DFT results

## hcp Hf (P6$_{3}$/mmc), -1% (0001) biaxial strain
DFT-PBEsol results
ρ$_{ph}$(300 K) in the ab plane: 31.62 μΩ cm
c-axis resistivity due to electron-phonon scattering at 300 K: 27.52 μΩ cm
λ$_{e}$-ph: 0.410
300 K electron mean free path: 5.080 nm
lab value: unstrained Hf (P63/mmc): electron–phonon coupling constant 0.34 (empirical, from tunnelling, Tc and specific heat); unstrained Hf (hexagonal, P63/mmc): resistivity 32 μΩ cm (single crystal, in the basal plane, 273 K), resistivity 32.7 μΩ cm (single crystal, along c, 273 K)